Computed values

| Compound | Symmetry | Case | experiment | Theory | Remark | Result |
|---|---|---|---|---|---|---|
| Co2La2Mg | P4/mbm | (100) slab, 10.9 Å thin film | - | HSEsol+SOC | - | density of electronic states g(E) within roughly 0.2 eV on either side of the Fermi level 0.524 states/eV per atom |
| AlGaY2Ge | Pmmn | - | - | r2SCAN | - | Vzz(Al) 3.29 ×10²¹ V/m²; ηQ(Al) 0.16; modulus of the aluminum nuclear quadrupole coupling e²Qq/h 11.7 MHz; highest NQR transition frequency for Al 3.48 MHz; Vzz(Ge) 3.80 ×10²¹ V/m²; ηQ(Ge) 0.46 |
| PbGe4 | R3m | same cell size and shape as SnGe4 | - | OFR2 | - | density of electronic states g(E) within roughly 0.2 eV on either side of the Fermi level 0.090 states/eV per atom |
| 2H-MoTe2 | P63/mmc | - | band gap = 1.0 eV (single crystal, resistivity versus temperature) | HSE06 | - | calculated electronic band gap 1.2 eV |
| NbO(100)/MgF2(100) stack | - | - | - | r2SCAN+rVV10 | - | shortest interatomic distance across the interface 2.05 Å; interface dipole barrier -0.32 eV |
| Sn3GeO8 | Immm | Sb on Sn's site | - | a hydrogen-like model (on r2SCAN's band mass) | a hydrogen-like estimate | HSE06 donor charge transition level below the conduction band minimum 0.02 eV; deepest defect transition level measured from the nearer of the VBM and CBM (HSE06) 0.02 eV |
| Na6PdAu2 | R-3m | - | - | r2SCAN | - | imaginary part of the interband dielectric function at 0.5 eV 29; imaginary part of the interband dielectric function at 0.75 eV 24; imaginary part of the interband dielectric function at 1 eV 18; imaginary part of the interband dielectric function at 1.25 eV 17; imaginary part of the interband dielectric function at 1.5 eV 13; imaginary part of the interband dielectric function at 2 eV 7.3 |
| Pa3B2C4 | Immm | - | - | r2SCAN | - | V/N 13 Å3/atom |